Calculated properties

| crystal | space group | theory | remark | result |
|---|---|---|---|---|
| Gd-Pt-In compound GdPtIn | P6̄2m | PBE | - | total magnetic moment 0.00 μB per formula unit |
| cementite (Fe₃C) | - | revPBE | - | net magnetic moment 5.75 μB/formula unit |
| RbInW₂O₈ (rubidium indium tungsten oxide) | P3̄m1 | HSE06 | - | magnetic moment 0.00 μB per formula unit |
| Ca2ZnGe2O7 | P-421m | r2SCAN | - | net magnetic moment 0.00 μB per formula unit |
| Sc3Ni5Cu7Cd3 | Amm2 | r2SCAN+rVV10 | - | magnetic moment 0.00 μB/formula unit |
| MnAsO₄·H₂O | C2/c | r2SCAN+U+rVV10 | - | total magnetic moment 0.00 μB per formula unit |
| CrNiSTe | P3m1 | PBE | doubtful: the run may have ended in a false, metastable or unconverged electronic or spin state | total spin moment per formula unit 0.00 μB |
| cubic ReO₃ | - | r2SCAN | - | magnetic moment per formula unit 0.00 μB |